We ran DFT (r2SCAN) on Li5PS (P4/mmm) and found that its bulk modulus is 44 GPa.

When K2TaCl6 (Fm-3m) is calculated with hybrid DFT (HSE06), the theoretical least direct gap is 1.46 eV.

We ran hybrid DFT (HSE06) on selenium (Se) (C2/m) and found that its theoretical layer band gap is 1.98 eV.

When Cr(Mg) in ordered Mg0.5Zn0.5Te0.5Se0.5 (R3m) is calculated with hybrid DFT (HSE06), the transition level above valence band (0/-1) is 1.58 eV and the transition level below conduction band (0/-1) is 0.95 eV.

We ran DFT (r2SCAN) on AlMo4Ti (C2/m) and found that its electrons per atom (filled shells, Ti 3d) is 2.8, its band centre from the Fermi level (filled shells, Ti 3d) is -1.64 eV, its electrons per atom (filled shells, Mo 4d) is 5.3, its band centre from the Fermi level (filled shells, Mo 4d) is -2.19 eV, its electrons per atom (filled shells, Al 3p) is 2.2 and its band centre from the Fermi level (filled shells, Al 3p) is -2.90 eV.

We ran r²SCAN+rVV10 on SnHgCu2TeSe3 (Cm) and found that its band centre from the Fermi level (filled shells, Se 4p) is -3.72 eV.

We ran r²SCAN+rVV10 on C12H7Cl2NO6 (Pc) and found that its hole mass (along b) is 1.5 m_e and its hole mass (along c) is 2.2 m_e.

When GaInTeO6 (P321) is calculated with DFT (r2SCAN), the energy of formation is -1.61 eV per atom.

We ran r²SCAN with HSE06 band edges on Se vacancy in Ag2ZnGeSe4 (I-4) (in the growth that favours it most) (remark: further charges may be stable) and found that its formation energy with Fermi level in mid gap is 1.54 eV.

We ran DFT (PBEsol) on S(P) in YBaP2O8 (P-3m1) (1 in 6) and found that its substitution energy is 0.96 eV.

When Y8Si (P21/c) is calculated with DFT (r2SCAN), the energy of formation is -0.20 eV per atom.

When InY4SeS2 (I-4m2) is calculated with DFT (PBEsol), the volume is 23.2 Å³ per atom.

We ran DFT (PBEsol) on Sn2RbCsO3 (R-3m) (remark: doubtful) and found that its mean electronic relative permittivity is 4.997 and its long-wavelength refractive index (mean over directions) is 2.236.

We ran DFT (r2SCAN) on SnGa7Sr2 (P-4m2) and found that its states at Fermi level with spin-orbit coupling is 0.25 per eV per atom.

When Ba2CaAl2P4 (C2/m) is calculated with r²SCAN+rVV10, the energy above hull is 6 meV/atom, the cohesive energy is 4.34 eV/atom and the density is 3.67 g/cm³.

We ran DFT (r2SCAN) on CoYSi (P4/nmm) and found that its volume is 17.5 Å³ per atom.